HSE06 run on Li7B18Cl in Amm2 finished: calculated smallest direct band-gap energy E_g,dir = 1.91 eV, calculated E_gap with SO coupling = 1.91 eV
r2SCAN+U and HSE06 run on LiV2O5 in Pmn21 finished: ν of the strongest IR band = 594 cm^-1, IR intensity of the most intense mode = 2455 km/mol, total IR intensity = 6403 km/mol, frequency of the highest polar LO mode = 1079 cm^-1
r2SCAN run on Ni2Cu in P-3m1 finished: absorption cross section per particle volume (C_abs/V) for a small sphere immersed in water, 400 to 700 nm = 17 μm²/μm³, absorption cross section per particle volume (C_abs/V) for a small sphere immersed in water, 700 to 1350 nm = 3.8 μm²/μm³
r2SCAN+rVV10 run on C10H10N2O7S2Zn2 in C2/c finished: hole density-of-states effective mass = 6.2 m0, effective valence band density of states (300 K) = 3.9e+20 per cm³, ΔE(VB1–VB2) = 0.00 eV
WC run on Ga2TeS2 in I41md (remark: doubtful: it includes the strain energy of another functional's geometry) finished: heat of formation = -0.6 eV/atom
PBEsol run on CaCdCu in P4/nmm (remark: without LO-TO splitting) finished: highest-frequency Γ mode without LO–TO splitting = 185 cm^-1
r2SCAN+rVV10 run on NaTlAs4O12(011) slab in C2/m (remark: about 0.7 eV less on a face of like energy) finished: surface semilocal IP = 8.73 eV, surface χ (semilocal DFT) = 6.69 eV
r2SCAN with HSE06 band edges run on Sr2PO3N in Pnma, O-site vacancy (V_O), Wyckoff position 8d at (0.23, 0.53, 0.33) (remark: further charges may be stable) finished: 0–0 transition energy for electron capture starting from charge state +1 = 3.48 eV, Franck–Condon shift for electron capture at charge +1 = 1.40 eV, average phonon energy ⟨ħω⟩ for electron trapping at a defect of charge +1 = 70 meV, Huang–Rhys factor (lower bound) for electron capture in the +1 charge state = 20.0, classical electron capture barrier for charge state +1 = 0.78 eV, free-to-bound emission peak (radiative electron capture, initial q = +1) = 2.09 eV
r2SCAN+U run on BaTi3(BO3)4 in C2 finished: C46 = -3.0 GPa
r2SCAN+SOC run on CsLaSiO4 in P21/m finished: valence-band spin-splitting energy = 0.00 meV, valence-band spin-splitting strength α_v = 0.00 eV Å, conduction-band spin splitting Δ_c = 0.00 meV, spin-splitting strength α in the conduction band = 0.00 eV Å
r2SCAN run on strontium pyroborate (Sr2B2O5) in Immm finished: ΔE(VB1–VB2) = 0.91 eV
MACE-MPA-0+D3(BJ) (machine-learned potential) run on titanium dichloride (TiCl2) in Fmm2 (remark: doubtful: it relaxed to a cell whose proportions differ from the given one's by over 8%) finished: average volume per atom = 21 Å^3/atom
r2SCAN+rVV10 run on Mg2SnTe4 in I-4, (211) surface finished: surface formation energy = 0.5 J m⁻²
r2SCAN+U run on Cu3CrF8 in C2 finished: heat of formation = -2.1 eV/atom
r2SCAN with HSE06 band edges run on β-Cs2I4O11, substitutional Ca on the Cs site (Ca_Cs), 4e Wyckoff site, (x, y, z) = (0.12, 0.25, 0.06) finished: ZPL energy for hole capture by the -1 charge state = 2.27 eV, Franck–Condon relaxation energy on hole trapping by the -1 charge state = 1.06 eV, ⟨ħω⟩ (h⁺ capture, initial q = -1) = 42 meV, classical energy barrier for hole capture by multiphonon emission at charge -1 = 0.35 eV, emission maximum assuming radiative hole capture by a center of charge -1 = 1.21 eV, emission linewidth at 300 K for hole capture by the -1 charge state = 0.60 eV
r2SCAN run on MnNiRuGa in F-43m (remark: metallic, and in good metals electrons carry most of the heat) finished: Pugh's ratio B/G = 2.12, longitudinal sound velocity v_L = 5.84 km/s, transverse speed of sound = 3.14 km/s, mean sound velocity v_m = 3.51 km/s, θ_D = 447 K, glass limit of κ_lat = 1.2 W/m·K
PET-OMAD-S (machine-learned potential) run on In2AlPAs2 in Cm finished: Θ_D (elastic) = 280.0 K
r2SCAN+U shifted to the HSE06 gap run on vanadium(III) fluoride (VF3) in I41/a finished: threshold energy for direct absorption of 10 per micrometer = 3.51 eV, linear absorption coefficient (direct transitions, 589 nm) = 0.00 per μm, limiting efficiency of a 0.5-micrometre-thick solar cell based on the direct absorption spectrum = 2.4 %
r2SCAN run on CuPd4Se8 in F-43m finished: heat of formation = -0.3 eV/atom
r2SCAN+rVV10 run on SrFI on WSe2 finished: E_b = 12.0 meV Å⁻², interlayer separation = 3.72 angstrom, interface dipole barrier = -0.0510 eV
r2SCAN run on TiO2 in Pbcn finished: Pugh's ratio B/G = 1.91, longitudinal sound velocity v_L = 9.12 km/s, transverse speed of sound = 5.06 km/s, mean sound velocity v_m = 5.64 km/s, θ_D = 771 K, glass limit of κ_lat = 2.3 W/m·K [observed: TiO2 (phase not stated): longitudinal speed of sound 9.26 km/s (298 K); TiO2 (rutile, P42/mnm): transverse speed of sound 5.04 km/s, Debye temperature 758 K]
r2SCAN run on Y2Ni9Ga in Cmmm finished: plasma energy = 3.38 eV, root-mean-square Fermi velocity = 2.87 ×10⁵ m/s, λ × ρ_0 = 14.0 ×10⁻¹⁶ Ω m², ħω_p,min = 3.15 eV, ω_p,max = 3.56 eV, electrical resistivity times electron mean free path (ρ·λ) for transport along the best axis = 13.4 ×10⁻¹⁶ Ω m²
r2SCAN+U run on Li6V2OF11 in P1 finished: electric field gradient (EFG) V_zz at oxygen nuclei = -1.08 ×10²¹ V/m², electric field gradient asymmetry η at the oxygen nucleus = 0.98, absolute value of eQV_zz/h at the oxygen nucleus = 0.669 MHz, highest NQR transition frequency for O = 0.178 MHz
MACE-MPA-0 (machine-learned potential) run on RbZnAs in P-6m2 finished: frequency of the lowest Γ-point optical mode (negative values denote imaginary frequencies) = 61.03 cm^-1
r2SCAN+rVV10 run on P63/mmc Ti2AlN(0001) on P63mc CdSe(0001)A (remark: this method failed a lab check: work of separation) finished: ideal work of separation (W_sep) = 2.74 J m⁻²
r2SCAN shifted to the HSE06 gap run on Bi2(O2)F6 in P21/c finished: RI (long-wavelength limit) = 1.69, high-frequency relative permittivity = 2.85, n(589 nm) = 1.71, optical birefringence (λ → ∞) = 0.095, optical anisotropy Δn (589 nm) = 0.100, Abbe's number = 42
r2SCAN run on SrSi2O5 in Cmce finished: average volume of strontium atoms by Bader partitioning = 15.2 Å3, average volume of silicon atoms by Bader partitioning = 2.7 Å3, average volume of oxygen atoms by Bader partitioning = 12.3 Å3
PBEsol run on Pd3Pb4 in C2/m finished: average volume per atom = 22 Å^3/atom
r2SCAN+rVV10 with HSE06 band edges run on BaSc2Te4 in Pnma, substitutional K on the Ba site (K_Ba), in the growth regime where the defect forms most readily finished: formation energy in the 0 charge state with the Fermi level at the valence band maximum = 0.25 eV, formation energy in the -1 charge state with the Fermi level at the valence band maximum = 0.27 eV
HSE06 run on Pt2Mg3In in Pn-3m finished: incompressibility = 81 GPa
r2SCAN run on barium bismuthate (BaBiO3) in Pm-3m, at 3 GPa (remark: doubtful: the cells may differ in a second way, such as a distortion that only some of them made, so their differences needn't come from the stated change) finished: DOS within ~0.4 eV of E_F = 0.130 states/eV per atom
r2SCAN run on YZrIn2 in Cmmm finished: minimum Y–In interatomic distance = 3.22 angstrom, minimum Zr–In interatomic distance = 3.22 angstrom